Task: estimate the r²SCAN+rVV10 result for the 2D heterostructure SiH/ZrS3.
Answer: interlayer binding energy 9.90 meV Å⁻², interlayer separation 2.619 angstrom and interface dipole Δ 0.018 eV

Task: estimate the r²SCAN+rVV10 result for the 2D heterostructure Mo0.25W0.75S2/ZrS2.
Answer: interlayer binding energy 15.84 meV Å⁻², interlayer separation 3.299 angstrom and interface dipole Δ -0.072 eV

Task: estimate the r²SCAN+rVV10 result for HfSe3 on BiITe.
Answer: interlayer binding energy 13.94 meV Å⁻², interlayer separation 3.618 angstrom and interface dipole Δ -0.031 eV

Task: estimate the r²SCAN+rVV10 result for the 2D heterostructure Bi2Te2S/GeBi2Te4.
Answer: interlayer binding energy 14.66 meV Å⁻² and interlayer separation 3.601 angstrom

Q: What does r²SCAN+rVV10 give for the 2D heterostructure BiTeBr/SnSe2?
A: The interlayer binding energy is 10.56 meV Å⁻², the interlayer separation is 3.477 angstrom and the interface dipole Δ is -0.008 eV.

Task: estimate the r²SCAN+rVV10 result for the 2D heterostructure ZrS2/WSSe.
Answer: interlayer binding energy 15.8 meV Å⁻² and interlayer separation 3.42 angstrom

Task: estimate the r²SCAN+rVV10 result for MoSTe on BiTeCl (remark: unreliable, as it has next to no gap).
Answer: interlayer binding energy 13.4 meV Å⁻², interlayer separation 3.56 angstrom and interface dipole Δ -0.647 eV

Task: estimate the r²SCAN+rVV10 result for MoSTe on SnS2 (remark: unreliable, as it has next to no gap).
Answer: interlayer binding energy 15.59 meV Å⁻², interlayer separation 3.655 angstrom and interface dipole Δ -0.608 eV

Task: estimate the r²SCAN+rVV10 result for the 2D heterostructure PtSe2/MoS2.
Answer: interlayer binding energy 16.0 meV Å⁻², interlayer separation 3.45 angstrom and interface dipole Δ -0.0319 eV

Q: What does r²SCAN+rVV10 give for the 2D heterostructure GaS/HfSe3?
A: The interlayer binding energy is 14.5 meV Å⁻², the interlayer separation is 3.54 angstrom and the interface dipole Δ is 0.00519 eV.

Task: estimate the r²SCAN+rVV10 result for the 2D heterostructure Mg(OH)2/MoSSe.
Answer: interlayer binding energy 15.0 meV Å⁻², interlayer separation 2.49 angstrom and interface dipole Δ -0.176 eV

Task: estimate the r²SCAN+rVV10 result for the 2D heterostructure SnS2/Bi2Te2Se.
Answer: interlayer binding energy 13.03 meV Å⁻², interlayer separation 3.502 angstrom and interface dipole Δ 0.096 eV